First-principles data

At the r2SCAN+U level, YCrIrO6 in P-31c shows a modulus of rigidity (G) of 66.3 GPa, a Young's modulus E of 175 GPa, a negative ratio of transverse to axial strain of 0.32, a density of 6.57 g/cm3, a bulk modulus under hydrostatic loading of 157 GPa and a Ranganathan–Ostoja-Starzewski anisotropy index of 0.49.